Calculated properties

Crystal	Space group	Method	Result
Pd5Bi4	C2/m	DFT (r2SCAN)	energy above the convex hull 73 meV per atom; E_coh 3.51 eV atom⁻¹; D(E_F) 0.46 per eV per atom; unrenormalized Sommerfeld coefficient γ_0 9.72 mJ/(mol K²); ρ_calc 12.12 g/cm3; formation energy with SOC -0.153 eV atom⁻¹
Bi₃C₂Sc₇	Cmmm	DFT (r2SCAN)	energy above the convex hull 47 meV per atom; E_coh 4.94 eV atom⁻¹; D(E_F) 0.46 per eV per atom; unrenormalized Sommerfeld coefficient γ_0 13.0 mJ/(mol K²); ρ_calc 6.57 g/cm3; formation energy with SOC -0.730 eV atom⁻¹
Al₂Ir₂Mn₃Ti	P4̄m2	DFT (r2SCAN)	energy above the convex hull 1 meV per atom; E_coh 5.12 eV atom⁻¹; D(E_F) 0.50 per eV per atom; unrenormalized Sommerfeld coefficient γ_0 9.36 mJ/(mol K²); ρ_calc 9.57 g/cm3; formation energy with SOC -0.643 eV atom⁻¹
B₄Co₂La₂Rh₃	Fmmm	DFT (r2SCAN)	energy above the convex hull 11 meV per atom; E_coh 5.91 eV atom⁻¹; D(E_F) 0.37 per eV per atom; unrenormalized Sommerfeld coefficient γ_0 9.6 mJ/(mol K²); ρ_calc 8.50 g/cm3
Mn₂NiS₄	C2/m	DFT (r2SCAN)	energy above the convex hull 52 meV per atom; E_coh 4.05 eV atom⁻¹; D(E_F) 0.40 per eV per atom; unrenormalized Sommerfeld coefficient γ_0 6.65 mJ/(mol K²); ρ_calc 4.31 g/cm3
Ga₃PtSn₂Y₃	P6̄2m	DFT (r2SCAN)	energy above the convex hull 87 meV per atom; E_coh 4.48 eV atom⁻¹; D(E_F) 0.42 per eV per atom; unrenormalized Sommerfeld coefficient γ_0 8.91 mJ/(mol K²); ρ_calc 7.56 g/cm3; formation energy with SOC -0.797 eV atom⁻¹
Ti6VBi2	P-62m	DFT (r2SCAN)	energy above the convex hull 54 meV per atom; E_coh 4.26 eV atom⁻¹; D(E_F) 0.82 per eV per atom; unrenormalized Sommerfeld coefficient γ_0 17.46 mJ/(mol K²); ρ_calc 7.39 g/cm3; formation energy with SOC -0.094 eV atom⁻¹
Ag₂Pd₆S	Fm3̄m	DFT (r2SCAN)	energy above the convex hull 0.0 meV per atom; E_coh 3.86 eV atom⁻¹; D(E_F) 0.30 per eV per atom; unrenormalized Sommerfeld coefficient γ_0 6.39 mJ/(mol K²); ρ_calc 10.2 g/cm3